DFT results

## Hf4SnC2As (space group P-6m2, No. 187)
DFT (PBEsol) results
density of states N(E) averaged over approximately EF ± 0.2 eV: 0.255 states/eV per atom
GH: 106.7 GPa
Hill-averaged Young's modulus: 262.6 GPa
elastic constant C11: 284.0 GPa
elastic constant C12: 84.10 GPa
elastic constant C13: 107.1 GPa

## NdPt2SiGe (space group I4mm, No. 107), shear strain of +3.6% between the [001] and [100] directions
MS0 results
density of states N(E) averaged over approximately EF ± 0.2 eV: 0.755 states/eV per atom
near-EF spin polarization: 0.90 %
highest spin moment of any atom: 2.654 μB

## InScCu4 (space group F-43m)
optB88-vdW results
density of states N(E) averaged over approximately EF ± 0.2 eV: 0.124 states/eV per atom

## Ti2Nb2C3 (space group I4/mmm), on the lattice of Ti2W2C3
HSE06 hybrid DFT results
density of states N(E) averaged over approximately EF ± 0.2 eV: 0.416 states/eV per atom

## Ti2S (space group P-3m1, No. 164)
r2SCAN-L results
density of states N(E) averaged over approximately EF ± 0.2 eV: 0.436 states/eV per atom

## CoPtSi4 (space group P4/mmm, No. 123), pressure: 6 GPa
HISS+SOC results
density of states N(E) averaged over approximately EF ± 0.2 eV: 0.191 states/eV per atom

## TiHfWC3 (space group Imm2, No. 44)
r2SCAN+SOC results
density of states N(E) averaged over approximately EF ± 0.2 eV: 0.288 states/eV per atom

## TiPd3 (space group I4/mmm)
HSEsol results
density of states N(E) averaged over approximately EF ± 0.2 eV: 0.300 states/eV per atom
average vF: 5.502 10⁵ m/s

## ZrNiGe (10-10) surface (space group P6_3mc, No. 186), film thickness 10.6 Å
r2SCAN meta-GGA results
density of states N(E) averaged over approximately EF ± 0.2 eV: 0.622 states/eV per atom

## Ta5Ru (110) surface (space group P4/mmm, No. 123), film thickness 9.1 Å
DFT (PBEsol) results
density of states N(E) averaged over approximately EF ± 0.2 eV: 1.081 states/eV per atom

## TaInS2 (space group P-6m2, No. 187), -1.2% uniaxial deformation along [0001]
DFT (PBEsol) results
density of states N(E) averaged over approximately EF ± 0.2 eV: 0.310 states/eV per atom
average vF: 4.843 10⁵ m/s
Drude ħω_p (rms average over x, y and z): 3.287 eV
in-plane Drude plasma frequency: 3.484 eV
intraband plasma frequency ωp (E ∥ c): 2.851 eV
orientationally averaged ρλ figure of merit: 24.67 10⁻¹⁶ Ω m²

## Ga2SnTe4 (space group C2/m, No. 12), using the Ga2GeTe4 cell parameters
HSE06 hybrid DFT results
remark: doubtful: this method may have relaxed the cell to another structure than the given one
density of states N(E) averaged over approximately EF ± 0.2 eV: 0.154 states/eV per atom

## TiMoReS6 (space group Cm, No. 8), 2D form, number of layers: 1
HSEsol results
density of states N(E) averaged over approximately EF ± 0.2 eV: 0.109 states/eV per atom

## NiPd5Ag2 (space group P2/m, No. 10)
HSE06 hybrid DFT results
density of states N(E) averaged over approximately EF ± 0.2 eV: 0.324 states/eV per atom
near-EF spin polarization: -28.51 %
highest spin moment of any atom: 1.575 μB

## Ta3Al2Si4 (space group C2, No. 5)
revTPSS results
density of states N(E) averaged over approximately EF ± 0.2 eV: 0.198 states/eV per atom

## CrFe2Ru (space group P4mm, No. 99)
DFT-LDA results
remark: not the ground state
density of states N(E) averaged over approximately EF ± 0.2 eV: 1.255 states/eV per atom
average vF: 2.235 10⁵ m/s
near-EF spin polarization: -0.66 %
highest spin moment of any atom: 2.349 μB

## Ti4LiCu (space group Cmmm, No. 65), using the Zr4LiCu cell parameters
DFT-LDA results
density of states N(E) averaged over approximately EF ± 0.2 eV: 0.962 states/eV per atom

## La2PdZnAs2O2 (space group P-4m2, No. 115), +0.8% uniaxial deformation along [100]
DFT-LDA results
density of states N(E) averaged over approximately EF ± 0.2 eV: 0.454 states/eV per atom

## Sr2O5I (space group C2, No. 5)
vdW-DF-cx results
density of states N(E) averaged over approximately EF ± 0.2 eV: 0.439 states/eV per atom

## PdNiSn (space group P4/nmm)
DFT (PBEsol) results
density of states N(E) averaged over approximately EF ± 0.2 eV: 0.265 states/eV per atom
Drude ħω_p (rms average over x, y and z): 3.321 eV
in-plane Drude plasma frequency: 3.459 eV
intraband plasma frequency ωp (E ∥ c): 3.027 eV
orientationally averaged ρλ figure of merit: 23.71 10⁻¹⁶ Ω m²
resistivity–mean free path product in the basal plane: 21.59 10⁻¹⁶ Ω m²

## YFeC2 (space group P4/nmm, No. 129), using the LuFeC2 cell parameters
DFT (PBEsol) results
density of states N(E) averaged over approximately EF ± 0.2 eV: 0.505 states/eV per atom
near-EF spin polarization: -40.49 %
highest spin moment of any atom: 0.818 μB
magnetocrystalline anisotropy energy (MAE, easy axis positive): 0.003 meV per atom
uniaxial magnetocrystalline anisotropy constant Ku (positive for easy axis): 0.038 MJ/m³
μ_orb of the most magnetic element: 0.020 μB

## Ca4Ru (space group Pm-3m, No. 221)
DFT (PBEsol) results
density of states N(E) averaged over approximately EF ± 0.2 eV: 0.946 states/eV per atom
GH: 14.90 GPa
Hill-averaged Young's modulus: 38.17 GPa
elastic constant C11: 59.65 GPa
elastic constant C12: 13.81 GPa
elastic constant C44: 11.09 GPa

## Pt3Pd5 (space group R-3m)
HISS results
density of states N(E) averaged over approximately EF ± 0.2 eV: 1.246 states/eV per atom

## CuZnO2 (space group P3m1)
DFT (PBEsol) results
density of states N(E) averaged over approximately EF ± 0.2 eV: 0.685 states/eV per atom
average vF: 2.147 10⁵ m/s

## IrRuZnGa (space group F-43m), -1% biaxial strain in the (110) plane
DFT (PBEsol) results
density of states N(E) averaged over approximately EF ± 0.2 eV: 0.918 states/eV per atom
average vF: 4.387 10⁵ m/s
strain-induced change in total energy: 3.757 meV per atom
average in-plane stress (tensile positive): -4.387 GPa

## Sc4IrNi2Zn (space group R-3m, No. 166)
BEEF-vdW results
density of states N(E) averaged over approximately EF ± 0.2 eV: 0.648 states/eV per atom

## Zr4N3 (space group Cmmm, No. 65)
HSE06 hybrid DFT results
density of states N(E) averaged over approximately EF ± 0.2 eV: 0.316 states/eV per atom

## CoNi7 (space group Fm-3m), -1.5% biaxial strain in the (001) plane
DFT (PBEsol) results
density of states N(E) averaged over approximately EF ± 0.2 eV: 1.546 states/eV per atom
near-EF spin polarization: -80.11 %
highest spin moment of any atom: 1.670 μB
strain-induced change in total energy: 4.783 meV per atom
average in-plane stress (tensile positive): -4.965 GPa

## NiCu3Al4 (space group P4/mmm, No. 123)
SOGGA results
density of states N(E) averaged over approximately EF ± 0.2 eV: 0.235 states/eV per atom

## Zr2MoAg (space group P4/mmm)
vdW-DF3-opt1 results
density of states N(E) averaged over approximately EF ± 0.2 eV: 0.871 states/eV per atom
average vF: 3.719 10⁵ m/s

## Ti2SiGe (space group Cmmm, No. 65)
r2SCAN meta-GGA results
density of states N(E) averaged over approximately EF ± 0.2 eV: 0.563 states/eV per atom

## LaScGa2 (110) surface (space group Fm-3m, No. 225), film thickness 12.5 Å
HSE06 hybrid DFT results
density of states N(E) averaged over approximately EF ± 0.2 eV: 0.462 states/eV per atom